Simulation summary

We ran r2SCAN+rVV10 on Ba4Zn3Bi8 (space group P-4m2) and found that its average interband contribution to Im(ε) in the 800–2500 nm range is 7.9.